First-principles data

* Mg1 P1 Rb1 [P4/nmm, No. 129]: DFT-PBEsol volume of the conventional unit cell (6 atoms) 157.1 Å³
* Ba4Fe3CrO8 [P-4]: DFT-r2SCAN volume of the conventional unit cell (Z = 1) 246.2 Å³, volume per atom 15.39 Å³
* Ti5VNiPd [Pmm2]: rMS-RPBEl volume of the conventional unit cell 121.4 Å³, number of formula units Z 1
* C₁₈H₈N₂ [P2₁/c, No. 14]: r²SCAN+rVV10 volume of the conventional unit cell 622.2 Å³, number of formula units Z 2
* BaGd2CuO5 [Pnma]: HSEsol volume of the conventional unit cell 493.6 Å³, number of formula units Z 4
* Co2 Mo2 Ni1 [I4/mmm, No. 139]: CHGNet 0.3.0 (machine-learned potential) volume of the conventional unit cell 127.6 Å³, number of atoms in the cell 10
* Bi2 Ga1 Pb1 [Fm3̄m, No. 225]: DFT-HSE06 volume of the conventional unit cell (16 atoms) 459.2 Å³
* F4 Rb2 Sr1 [Pbca, No. 61]: DFT-r2SCAN volume of the conventional unit cell 618.2 Å³, number of formula units Z 4
* Pt1 Sb1 Zr1 [Pnma, No. 62]: DFT-HSE06 volume of the conventional unit cell 235.1 Å³, number of formula units Z 4
* O6 Ta2 V1 [P4₂/mnm, No. 136]: r²SCAN+U+rVV10 volume of the conventional unit cell 207.4 Å³, number of formula units Z 2
* Be4 O1 Te3 [P4̄3m, No. 215]: SCAN+rVV10 volume of the conventional unit cell 139.9 Å³, number of atoms in the cell 8
* XeF2 [I4/mmm]: HSE06+D3 volume of the conventional unit cell (Z = 2) 138.0 Å³
* TiVO4 [Pnc2]: DFT-PBEsol volume of the conventional unit cell (Z = 2) 118.3 Å³, volume per atom 9.856 Å³
* Co6 Ge6 Ti1 [P6/mmm, No. 191]: DFT-r2SCAN volume of the conventional unit cell (Z = 1) 163.5 Å³, volume per atom 12.58 Å³
* K2SnWO6 [P4/mmm]: PET-OMat-S (machine-learned potential) volume of the conventional unit cell (Z = 1) 134.7 Å³
* C1 Cr1 V1 [P2₁2₁2, No. 18]: DFT-r2SCAN volume of the conventional unit cell (12 atoms) 122.9 Å³
* Al3 B1 In2 N6 [Cm, No. 8]: DFT-PBE volume of the conventional unit cell (Z = 2) 274.3 Å³
* C1 Si3 [P4̄m2, No. 115]: PET-OMAD-S (machine-learned potential) volume of the conventional unit cell (4 atoms) 58.38 Å³
* ZrTi6PtSi8 [Pm]: DFT-PBEsol volume of the conventional unit cell (Z = 1) 237.9 Å³
* TaCI [Pmmn]: r²SCAN+rVV10 volume of the conventional unit cell (6 atoms) 136.7 Å³
* GaNb4S8 [F-43m]: r²SCAN+D3 volume of the conventional unit cell (52 atoms) 990.6 Å³
* ZnB2C8N8 [P-3m1]: r²SCAN+D3(BJ) volume of the conventional unit cell (Z = 1) 283.1 Å³
* Ag2 Hg1 S4 Sn1 [I4̄2m, No. 121]: vdW-DF3-opt1 volume of the conventional unit cell 387.7 Å³, number of atoms in the cell 16, volume per atom 24.23 Å³
* RuIrCo2 [C2/m]: DFT-PBE volume of the conventional unit cell 101.0 Å³, number of formula units Z 2
* Fe2 O5 Zr1 [Cmcm, No. 63]: PBE+U volume of the conventional unit cell (32 atoms) 408.3 Å³
* Co6 Ge4 Hf1 [P6̄m2, No. 187]: PET-OMat-S (machine-learned potential) volume of the conventional unit cell 142.8 Å³, number of atoms in the cell 11
* double perovskite Ba₂MoNiO₆: DFT-r2SCAN (remark: not the ground state) volume of the conventional unit cell (Z = 4) 521.8 Å³
* Mg4ZnO5 [Immm]: SevenNet-0+D3(BJ) (machine-learned potential) volume of the conventional unit cell 188.6 Å³, number of formula units Z 2, volume per atom 9.428 Å³
* pyrite-type platinum dibismuthide [Pa3̄, No. 205]: DFT-r2SCAN volume of the conventional unit cell 310.2 Å³, number of formula units Z 4
* zirconium germanate [P4̄m2, No. 115]: rigid-ion Morse (force field) volume of the conventional unit cell (Z = 1) 65.31 Å³
* orthorhombic barium iodide [Pnma, No. 62]: revPBE+D3 volume of the conventional unit cell 494.6 Å³, number of atoms in the cell 12, volume per atom 41.22 Å³
* Mo2Ru2CN [Imm2]: DFT-PBEsol volume of the conventional unit cell 139.7 Å³, number of atoms in the cell 12, volume per atom 11.65 Å³